{"formula": "Cu₄Si", "sg": "Cmmm, #65", "xc": "PET-MAD-S 1.6 (machine-learned potential)", "lowest zone-center optical phonon frequency (negative if imaginary) [1/cm]": 74.92}
{"formula": "Co₃Ni", "sg": "P6̄m2, #187", "xc": "r2SCAN meta-GGA", "average Bader volume of Co [Å3]": 10.6, "average Bader volume of Ni [Å3]": 10.8}